Cs2CoO3 [Cmcm, orthorhombic] | r2SCAN+U | unit cell volume (Z = 4) 537.4 Å³
MgSn2O5 [Cmcm] | MACE-MPA-0+D3(BJ) (machine-learned potential) | cell volume V (32 atoms) 420.9 Å³
AgAuBi2 [Immm] | DFT (PBE) | unit cell volume 212.6 Å³ | number of atoms in the cell 8
Hf2ZrC2N [P3m1] | DFT (PBEsol) | unit-cell volume (Z = 1) 72.80 Å³ | volume per atom 12.13 Å³
Ta2NbW8 [C2/m, monoclinic] | r2SCAN meta-GGA | unit-cell volume (Z = 2) 360.1 Å³
BaTaO3 [Pm-3m, cubic] | r2SCAN meta-GGA | cell volume V (Z = 1) 68.50 Å³
CdHgZn2Te3Se [Cm, monoclinic] | r2SCAN meta-GGA | volume of the conventional unit cell (16 atoms) 484.0 Å³
Ti3C2O [C2/m, monoclinic] | DFT (PBEsol) | unit cell volume (24 atoms) 235.1 Å³
KTlF4 [P4/mmm, tetragonal] | r2SCAN meta-GGA | volume of the conventional unit cell (Z = 1) 90.42 Å³
RbNaPa2S5 [I4/mcm, tetragonal] | r2SCAN+rVV10 | cell volume 878.0 Å³ | number of formula units Z 4 | volume per atom 24.39 Å³
Li2Ga2Se3S [C2, monoclinic] | r2SCAN meta-GGA | cell volume 358.9 Å³ | number of atoms in the cell 16
LaTbMgGa [F-43m, cubic] | r2SCAN meta-GGA | cell volume (16 atoms) 424.6 Å³